Calculated properties

Formula & Space group & Theory & Estimated depth of the Ce³⁺ 5d level below the conduction band edge [eV] \\
\hline
strontium lutetium oxide & #62 & PBEsol, at the ground state's structure & 0.38 \\
calcium thioaluminate & #62 & r2SCAN+U, at the ground state's structure & 0.94 \\
LiBaGa2AlN4 & I4/m & PBEsol, at the ground state's structure & 0.64 \\